AsBi5Ga6 (space group R3) was studied in DFT-r2SCAN, where its volume of the conventional unit cell (hexagonal axes, Z = 3) equals 1089 Å³.